DFT results

CsAgUSe3 in Cmcm, #63 by DFT-HSE06 -> calculated Eg 1.9 eV
MoCoNi2, (001) film, about 8 Å thick ({0001} on the underlying hexagonal axes) by DFT-PBEsol -> a-axis length 4.949 angstrom, cell parameter along the b axis 8.820 angstrom, avg. NN distance rNN 2.428 angstrom, thickness d from the bottommost to the topmost atom 6.137 angstrom
SrCa2As2 in P-3m1, #164, (0001) biaxial strain, ε = -2.4% by mBEEF -> volume 30 A^3/atom
La2InSbO7 in Imma, #74, at 300 kelvin by DFT-r2SCAN -> Λ_median of heat-carrying phonons 43 nm, κ-weighted median phonon speed 3.1 km s⁻¹, thermal-conductivity-weighted median phonon lifetime 11 ps
LaRh4Bi in F-43m by DFT-r2SCAN -> plasma frequency ωp 3.60 eV, vF,rms 4.34 ×10⁵ m/s, bulk resistivity × electron mean free path 17.3 ×10⁻¹⁶ Ω m²
Sr3Pb3SnS8 in R-3m by r2SCAN+rVV10 -> average Bader volume of Sr 19.0 Å3, average Bader volume of Pb 25.5 Å3, average Bader volume of Sn 15.1 Å3, average Bader volume of S 32.5 Å3
BaP3 in C2/m, at 600 K by r2SCAN+rVV10 -> 50% thermal conductivity accumulation frequency 41 cm⁻¹, 90% thermal conductivity accumulation frequency 95 cm⁻¹
Mg3Ag4In2 in P-3m1 by DFT-r2SCAN -> reflectance trough wavelength 710 nm, reflectance R(λ_dip) 62 %